Calculated properties

crystal; space group; functional; field gradient Vzz (Tc) [×10²¹ V/m²]; field gradient's asymmetry (Tc); quadrupole coupling size (Tc) [MHz]; highest NQR line (Tc) [MHz]
TcH3C2O2Cl2; P-1; r2SCAN+rVV10; 22.1; 0.21; 69.0; 11.5